First-principles data

Calculations on Ca3Rh6As5 (calcium rhodium arsenide) [Pmmn] with r2SCAN yield an E_hull of 17 meV atom⁻¹, an energy of cohesion of 4.69 eV atom⁻¹, a N(EF) of 0.55 per eV per atom, a γ_band of 18.1 mJ/(mol K²) and a density ρ of 7.42 g/cc.
Calculations on Sc2Cu2Al intermetallic [P4/mbm] with r2SCAN yield an E_hull of 22 meV atom⁻¹, an energy of cohesion of 4.27 eV atom⁻¹, a N(EF) of 0.73 per eV per atom, a γ_band of 8.55 mJ/(mol K²) and a density ρ of 4.78 g/cc.